Calculated properties

Within r2SCAN+rVV10, Sn2InBr5 (I4/mcm) is found to have a distance to the next valence band of 0.08 eV.

Within r2SCAN, Zr3CeBa4O12 (Im-3m) is found to have a distance to the next valence band of 0.00 eV.

Within r2SCAN, TmDy2Li3Se6 (C2/m) is found to have a distance to the next valence band of 0.00 eV.

Within r2SCAN, BaGeF6 (Fm-3m) is found to have a distance to the next valence band of 0.00 eV.

NaLi4Cl5 (C2/m) was studied in r2SCAN, where its distance to the next valence band equals 0.00 eV.

YBa2O3F (P4/nmm) was studied in r2SCAN, where its distance to the next valence band equals 0.00 eV.

Within r2SCAN, KTlH2F4 (I422) is found to have a distance to the next valence band of 2.31 eV.

C16H18ClN3O2 (P-1) was studied in r2SCAN+rVV10, where its distance to the next valence band equals 0.26 eV.

C4H18CaCl2O8 (C2/c) was studied in r2SCAN+rVV10, where its distance to the next valence band equals 0.00 eV.

Within r2SCAN+rVV10, CeRbCl5 (C2/c) is found to have a distance to the next valence band of 0.00 eV.

Within r2SCAN, UCd2SrO6 (R3) is found to have a distance to the next valence band of 0.02 eV.

Within r2SCAN+rVV10, C13H9N3O5 (P21) is found to have a distance to the next valence band of 0.00 eV.

Within r2SCAN+rVV10, CsRb2Ca2Br7 (I4/mmm) is found to have a distance to the next valence band of 0.00 eV.

Within r2SCAN, Mg3PN (P21/m) is found to have a distance to the next valence band of 0.00 eV.

KLiPO3F·H2O (P21/c) was studied in r2SCAN, where its distance to the next valence band equals 0.00 eV.

C15H12ClF2N3O3 (P-1) was studied in r2SCAN+rVV10, where its distance to the next valence band equals 0.26 eV.